Computed values

formula & space group & method & result \\
\hline
SrPtO3 & Cmcm & DFT-r2SCAN & electronic band gap at the r2SCAN level without SOC 1.38 eV \\
Na5Mg3Sb2O10 & P1 & HSE06, on the structure from r2SCAN+U, of the electrons alone, at long wavelengths & index of refraction calculated with HSE06 1.798; HSE06 birefringence 0.118 \\
Ti2Pd2GeSi & R3m & DFT-HSE06 & volume 16.8 Å3/atom \\
Sr2In6Cd & P-3m1 & DFT-PBEsol & heat of formation -0.35 eV per atom \\